LaHg2 (P6/mmm) by PBEsol with the coupling to phonons => linear specific heat coefficient 8.75 mJ/(mol K²)
Y2Re3Ru (P63/mmc) by PBEsol with the coupling to phonons => linear specific heat coefficient 30.44 mJ/(mol K²)
TaGe (P213) by PBEsol with the coupling to phonons => linear specific heat coefficient 2.00 mJ/(mol K²)
Ti2Mo2C3 (C2/m) by PBEsol with the coupling to phonons => linear specific heat coefficient 7.50 mJ/(mol K²)